DFT results

| formula | symmetry | method | result |
|---|---|---|---|
| AgCaSr2N | P4/mmm | r2SCAN+rVV10 | unscreened plasma energy of the conduction electrons 3.36 eV; lowest unscreened intraband plasma energy over electric-field directions 3.24 eV; lowest volume plasmon energy E_p 6.07 eV; percentage of solar radiation absorbed by an opaque slab 55 %; luminous transmittance of a 10 nm thick film 62 %; width of the hyperbolic region 0.00 eV |
| BiSc2MoO8 | Cmmm | r2SCAN | unscreened plasma energy of the conduction electrons 2.76 eV; lowest unscreened intraband plasma energy over electric-field directions 0.12 eV; lowest volume plasmon energy E_p 1.43 eV; threshold photon energy ħω_ib for interband absorption 1.73 eV; optical transparency window width ΔE above the plasmon 0.30 eV; percentage of solar radiation absorbed by an opaque slab 73 % |
| ZnAgSr2 | P4/mmm | r2SCAN | unscreened plasma energy of the conduction electrons 5.06 eV; lowest unscreened intraband plasma energy over electric-field directions 4.99 eV; lowest volume plasmon energy E_p 7.19 eV; plasmonic figure of merit −ε′/ε″ at 633 nm 0.82; percentage of solar radiation absorbed by an opaque slab 34 %; luminous transmittance of a 10 nm thick film 51 % |
| Zn4Ir3 | P63/m | r2SCAN | unscreened plasma energy of the conduction electrons 3.55 eV; lowest unscreened intraband plasma energy over electric-field directions 3.09 eV; lowest volume plasmon energy E_p 16.76 eV; plasmonic figure of merit −ε′/ε″ at 633 nm 0.02; percentage of solar radiation absorbed by an opaque slab 39 %; luminous transmittance of a 10 nm thick film 16 % |
| GaPt2Y2 | C2/c | r2SCAN | unscreened plasma energy of the conduction electrons 3.09 eV; lowest unscreened intraband plasma energy over electric-field directions 2.47 eV; lowest volume plasmon energy E_p 12.97 eV; plasmonic figure of merit −ε′/ε″ at 633 nm 0.29; percentage of solar radiation absorbed by an opaque slab 42 %; luminous transmittance of a 10 nm thick film 33 % |
| Ti2Pd6Au | C2/m | r2SCAN | unscreened plasma energy of the conduction electrons 3.02 eV; lowest unscreened intraband plasma energy over electric-field directions 2.77 eV; lowest volume plasmon energy E_p 8.89 eV; percentage of solar radiation absorbed by an opaque slab 39 %; luminous transmittance of a 10 nm thick film 11 %; width of the hyperbolic region 0.00 eV |
| Ca2LaRuC4 | C2/m | r2SCAN | unscreened plasma energy of the conduction electrons 2.51 eV; lowest unscreened intraband plasma energy over electric-field directions 1.90 eV; lowest volume plasmon energy E_p 10.29 eV; percentage of solar radiation absorbed by an opaque slab 60 %; luminous transmittance of a 10 nm thick film 32 %; width of the hyperbolic region 0.00 eV |
| GaPt6Si | I-42m | r2SCAN | unscreened plasma energy of the conduction electrons 3.46 eV; lowest unscreened intraband plasma energy over electric-field directions 3.16 eV; percentage of solar radiation absorbed by an opaque slab 42 %; luminous transmittance of a 10 nm thick film 16 %; width of the hyperbolic region 0.00 eV; avg. Im ε_inter for λ from 800 to 2500 nm 33 |